DFT results

formula; theory; calculated Eg(In0.0625Al0.5Ga0.4375N) [eV]
Al0.8125In0.1875N/In0.0625Al0.5Ga0.4375N heterojunction on GaN(0001); HSE06 with spin–orbit coupling; 3.799